formula; space group; functional; remark; result
Al2PAs; P21/m; GAM; -; "unit cell volume 182.6 Å³; number of formula units Z 2"
hexagonal TiSe; P6̄m2, hexagonal; r²SCAN; -; "unit cell volume (2 atoms) 34.28 Å³; volume per atom 17.14 Å³"
orthorhombic CoNa₃O₄; Pmn2₁, orthorhombic; r2SCAN+U; -; "unit cell volume 232.0 Å³; number of formula units Z 2; volume per atom 14.50 Å³"
rhombohedral Sn₃Ge₆Si; R3m, rhombohedral; DFT-LDA; -; "unit cell volume (hexagonal axes) 772.9 Å³; number of atoms in the cell 30"
cubic BiCl₃; Pm3̄m, cubic; GGA-PBE; -; unit cell volume (Z = 1) 163.1 Å³
orthorhombic Ti₂ScN; Cmmm, orthorhombic; r2SCAN+rVV10; -; "unit cell volume (8 atoms) 120.0 Å³; volume per atom 15.00 Å³"
CuMo8; I4/mmm; PET-OMat-S (machine-learned potential); -; "unit cell volume 278.0 Å³; number of formula units Z 2"
monoclinic PtSeTe; P2₁/m, monoclinic; r2SCAN+rVV10; -; "unit cell volume (Z = 2) 137.7 Å³; volume per atom 22.94 Å³"
monoclinic C₁₄H₁₈Ag₂Cl₄N₂; C2/m, monoclinic; r2SCAN+D3(BJ); -; "unit cell volume 884.2 Å³; number of formula units Z 2; volume per atom 11.05 Å³"
rhombohedral Co₃IrTa₂; R3̄m, rhombohedral; GGA-PBEsol; -; "unit cell volume (hexagonal axes) 236.2 Å³; number of atoms in the cell 18; volume per atom 13.12 Å³"
rhombohedral La₇AsBr₁₂; R3̄, rhombohedral; r2SCAN+rVV10; -; unit cell volume (hexagonal axes, 60 atoms) 2076 Å³
monoclinic Bi₃Sb₂Te₂; C2/m, monoclinic; GGA-PBEsol; -; "unit cell volume 474.6 Å³; number of formula units Z 2"
kyanite (Al₂SiO₅); -; GGA-PBE; -; unit cell volume (Z = 4) 304.6 Å³
orthorhombic SnZnO₃; Pnma, orthorhombic; PBE+D3; -; unit cell volume (Z = 4) 230.6 Å³
D022 Al₃Nb; -; DFT-LDA; -; "unit cell volume (Z = 2) 122.1 Å³; volume per atom 15.27 Å³"
AlN; -; PET-OMAD-S+D3(BJ) (machine-learned potential); -; unit cell volume (4 atoms) 41.11 Å³
monoclinic GaNi₂La₂; C2/c, monoclinic; GGA-PBEsol; -; "unit cell volume 393.7 Å³; number of atoms in the cell 20; volume per atom 19.68 Å³"
hexagonal CrP₂; P6/mmm, hexagonal; PET-OMat-S (machine-learned potential); not the ground state; unit cell volume (3 atoms) 39.88 Å³
orthorhombic In₂Ba₃Ge₂; Immm, orthorhombic; r²SCAN; -; "unit cell volume 485.2 Å³; number of formula units Z 2"
monoclinic Au₁₁Mn₃; C2/m, monoclinic; SevenNet-l3i5 (machine-learned potential); -; "unit cell volume 481.0 Å³; number of formula units Z 2; volume per atom 17.18 Å³"
triclinic WI₄Cl₂; P1̄, triclinic; r2SCAN+rVV10; -; "unit cell volume 228.0 Å³; number of formula units Z 1; volume per atom 32.57 Å³"
tetragonal FeLaGe₃; I4mm, tetragonal; MS0; -; unit cell volume (Z = 2) 182.5 Å³
rhombohedral SnGe₄Se₄Te; R3m, rhombohedral; r2SCAN+rVV10; -; "unit cell volume (hexagonal axes) 738.5 Å³; number of atoms in the cell 30"
hexagonal InTbO₃; P6₃cm, hexagonal; BLYP; -; unit cell volume (30 atoms) 449.7 Å³
rhombohedral In₂MgSe₄; R3̄m, rhombohedral; rev-vdW-DF2; -; unit cell volume (hexagonal axes, 21 atoms) 579.7 Å³
cubic AgPt₇; Fm3̄m, cubic; r2SCAN+rVV10; -; "unit cell volume 487.6 Å³; number of atoms in the cell 32"
triclinic YPSe₄; P1̄, triclinic; MACE-MPA-0+D3(BJ) (machine-learned potential); -; unit cell volume (12 atoms) 308.8 Å³
trigonal RhLiCs₂F₆; P3̄m1, trigonal; PET-MAD-S 1.6 (machine-learned potential); -; unit cell volume (10 atoms) 171.8 Å³
cubic RuLaBa₂O₆; Fm3̄m, cubic; SevenNet-l3i5 (machine-learned potential); not the ground state; "unit cell volume 648.1 Å³; number of atoms in the cell 40"
orthorhombic AuCs₂IF₈; Immm, orthorhombic; r²SCAN; -; "unit cell volume 471.1 Å³; number of atoms in the cell 24"
trigonal Cd₂SeTe; P3m1, trigonal; revPBE; -; "unit cell volume 138.4 Å³; number of formula units Z 1; volume per atom 34.59 Å³"
trigonal Hg₃As₂O₆; P312, trigonal; r²SCAN; -; "unit cell volume (11 atoms) 163.5 Å³; volume per atom 14.86 Å³"